Computed values

1. K3VTe4 (space group I-43m): PET-OMAD-S (machine-learned potential) unit cell volume (16 atoms) 579.0 Å³, volume per atom 36.19 Å³
2. NbN (space group Fm-3m): DFT-PBE unit cell volume (Z = 4) 85.77 Å³
3. tetragonal LaBiO2Te (space group I4mm): r²SCAN+rVV10 unit cell volume (10 atoms) 210.3 Å³
4. Co3Ni3Cu (space group P63/m): EAM (force field) unit cell volume (Z = 2) 156.1 Å³
5. KNa4GeAs3 (space group Pnma): r²SCAN+rVV10 unit cell volume 927.7 Å³, number of atoms in the cell 36, volume per atom 25.77 Å³
6. MnP (space group Pnma): DFT-PBEsol unit cell volume (Z = 4) 91.54 Å³
7. Sn5Ge2Si3 (space group Imm2): GFN1-xTB (tight binding) unit cell volume 552.3 Å³, number of atoms in the cell 20
8. orthorhombic TaGe (space group Pnma): DFT-r2SCAN unit cell volume 132.6 Å³, number of atoms in the cell 8, volume per atom 16.58 Å³
9. trigonal WSiC2 (space group P3m1): PET-OMat-S (machine-learned potential) unit cell volume 140.0 Å³, number of formula units Z 3
10. orthorhombic SrInMnO4 (space group Pnma): PBE+U unit cell volume 452.2 Å³, number of formula units Z 4
11. monoclinic TaW2Nb (space group Pm): optB86b-vdW unit cell volume 66.90 Å³, number of formula units Z 1
12. orthorhombic HfZrSn2O8 (space group P222): vdW-DF unit cell volume 145.2 Å³, number of formula units Z 1
13. anatase TiO2 (space group I41/amd): DFT (LDA) unit cell volume 132.8 Å³, number of formula units Z 4, volume per atom 11.07 Å³
14. orthorhombic GaYBN3 (space group Cmcm): rev-vdW-DF2 unit cell volume (Z = 4) 274.7 Å³
15. cubic CaF2: DFT-PBEsol unit cell volume 159.2 Å³, number of formula units Z 4
16. orthorhombic InGa2AlSb3As (space group Amm2): DFT-r2SCAN unit cell volume 462.6 Å³, number of formula units Z 2
17. Ti2Sn3O10 (space group Cmm2): rigid-ion Morse (force field) unit cell volume (Z = 4) 681.0 Å³
18. ScGaAl2N4 (space group P-42m): DFT-r2SCAN unit cell volume 93.23 Å³, number of atoms in the cell 8
19. monoclinic Ca3La6BC2Sn3 (space group C2/m): DFT-PBEsol unit cell volume 801.4 Å³, number of formula units Z 2, volume per atom 26.71 Å³
20. monoclinic V3Se4 (space group C2/m): PET-OMat-S (machine-learned potential) unit cell volume 252.5 Å³, number of atoms in the cell 14
21. tetragonal HfPb4Ge5 (space group I-4): DFT-PBEsol unit cell volume (Z = 2) 617.0 Å³, volume per atom 30.85 Å³
22. SnGeO3 (space group R-3): r²SCAN+rVV10 unit cell volume (hexagonal axes, Z = 6) 438.0 Å³
23. ScMnO3 (space group R-3c): DFT-PBE unit cell volume (hexagonal axes, 30 atoms) 321.2 Å³, volume per atom 10.71 Å³
24. V5CrFe4 (space group P4/mmm): rVV10 (remark: doubtful) unit cell volume 121.1 Å³, number of atoms in the cell 10, volume per atom 12.11 Å³
25. orthorhombic HfMoTiN3 (space group Imm2): SevenNet-0 (machine-learned potential) unit cell volume (Z = 2) 125.6 Å³
26. rhombohedral RbRhO2 (space group R-3m): DFT (LDA) unit cell volume (hexagonal axes, Z = 3) 154.0 Å³, volume per atom 12.83 Å³
27. cubic NbIr2Al (space group Fm-3m): PET-MAD-S 1.6 (machine-learned potential) unit cell volume (Z = 4) 244.9 Å³
28. Co2SnWO7 (space group Cm): DFT-PBEsol unit cell volume 293.1 Å³, number of formula units Z 2
29. orthorhombic TiNbRh6In4 (space group Pmmm): DFT-PBEsol (remark: doubtful: it relaxed to a cell whose proportions differ from the given one's by over 8%) unit cell volume 191.4 Å³, number of formula units Z 1, volume per atom 15.95 Å³
30. rhombohedral ScNbNi2Sn2 (space group R3m): r²SCAN+rVV10 unit cell volume (hexagonal axes) 325.3 Å³, number of formula units Z 3
31. tetragonal PbSn4Se5 (space group I4/mmm): PET-MAD-S 1.6 (machine-learned potential) unit cell volume (Z = 2) 557.3 Å³
32. Ag2ZnGeS2Se2 (space group Fmm2): DFT-HSE06 unit cell volume 749.0 Å³, number of atoms in the cell 32